According to r2SCAN meta-GGA, MgAgIn₂ (I4/mmm) has a ΔHf of -0.10 eV/atom.

At the PET-OMat-S (machine-learned potential) level, InGa4As3P2 (R3m) shows a G_Hill of 36.56 GPa, a Young's modulus (Voigt–Reuss–Hill average) of 91.63 GPa, a C11 of 114.5 GPa, a C12 of 37.07 GPa, a C13 of 30.74 GPa and a C33 of 131.1 GPa.

According to r²SCAN+rVV10, TaNiTe₅ (Cmcm) (remark: metallic, and in good metals electrons carry most of the heat) has a bulk modulus divided by modulus of rigidity of 1.95, a longitudinal sound velocity of 2.84 km/s, a speed of sound (transverse waves) of 1.57 km/s, a Debye-averaged speed of sound of 1.75 km/s, a ΘD of 174 K and a minimal lattice thermal conductivity (k_min) of 0.37 W/(m K).

According to r2SCAN meta-GGA, Nd2O2(CN2) (P-3m1) (remark: without LO-TO splitting) has a highest-frequency Γ mode without LO–TO splitting of 2107 cm⁻¹.